First-principles data

At the r²SCAN+rVV10 with HSE06 band edges level, C on P's site in Rb2Zn2AsP (space group P-6m2) (remark: further charges may be stable) shows a transition level ε(0/-) measured from the VBM of 0.11 eV and a transition level ε(0/-) measured down from the CBM of 1.07 eV.

According to r²SCAN with HSE06 band edges, Dy on Ba's site in BaTa2O6 (space group P-31m) (remark: 4f levels left out) has a transition level ε(+/0) measured from the VBM of 4.38 eV, a transition level ε(+/0) measured down from the CBM of 1.56 eV, a transition level ε(-/3-) measured from the VBM of 4.85 eV and a transition level ε(-/3-) measured down from the CBM of 1.08 eV.

According to r²SCAN with HSE06 band edges, Al_S in SrAl2S4 (space group Fddd) (Wyck. 32h, x/a = 0.0, y/b = 0.25, z/c = 0.67) (remark: further charges may be stable) has a transition level ε(2-/3-) measured from the VBM of 4.75 eV and a transition level ε(2-/3-) measured down from the CBM of 0.06 eV.

At the DFT-HSE06 level, Al on Ge's site in BaGeTeO6 (space group P312) (remark: further charges may be stable) shows a transition level ε(+/0) measured from the VBM of 0.55 eV, a transition level ε(+/0) measured down from the CBM of 4.47 eV, a transition level ε(0/-) measured from the VBM of 1.26 eV and a transition level ε(0/-) measured down from the CBM of 3.77 eV.

According to PBE0, the Ti_Hf–Y_Hf center in monoclinic HfO2 has a transition level ε(0/-) measured from the VBM of 1.04 eV, a transition level ε(-/2-) measured from the VBM of 4.44 eV and a transition level ε(2-/3-) measured from the VBM of 5.94 eV.

At the DFT-r2SCAN level, C_O in a-Zr16.67Si16.67O66.67 (at.%) (⟨…⟩ over sites) (remark: the same calculation in HSE06 failed its lab check; a learned potential made the glass) shows a transition level ε(0/2-) measured from the VBM of 2.99 eV and a transition level ε(+/2-) measured from the VBM of 2.82 eV.

At the DFT-r2SCAN level, interstitial H next to interstitial O in HfZrO4 (space group Pc) (an ordered alloy) shows a transition level ε(+/-) measured from the VBM of 1.14 eV and a transition level ε(-/3-) measured from the VBM of 3.37 eV.

According to r²SCAN with HSE06 band edges, Va_Hf in Hf2Pd2AlSb (space group I-42d) (remark: further charges may be stable) has a transition level ε(0/2-) measured from the VBM of 0.24 eV, a transition level ε(0/2-) measured down from the CBM of 0.45 eV, a transition level ε(2-/3-) measured from the VBM of 0.57 eV and a transition level ε(2-/3-) measured down from the CBM of 0.12 eV.